Na4Mo3O10Cl2 in Fmm2 | r²SCAN | unit cell volume 1145 Å³ | number of atoms in the cell 76
Be2 S1 Se1 in P4̄m2 | r2SCAN+rVV10 | unit cell volume (4 atoms) 62.88 Å³
BaAg2GeSe4 in I-42m | GGA-PBEsol | unit cell volume 415.6 Å³ | number of atoms in the cell 16
B1 zinc oxide | revPBE | unit cell volume (Z = 4) 81.78 Å³
Ag1 Ni2 S4 in P2/m | PET-OMat-S (machine-learned potential) | unit cell volume (Z = 2) 242.8 Å³
InGa3Al6As6Sb4 in C2 | GGA-PBEsol | unit cell volume 1033 Å³ | number of formula units Z 2
Br1 Cl4 Cs2 I1 Te1 in I4mm | r2SCAN+D3(BJ)-ATM | unit cell volume 633.5 Å³ | number of atoms in the cell 18
Cs1 F6 In1 Zn1 in Imma | GGA-PBE | unit cell volume 654.8 Å³ | number of atoms in the cell 36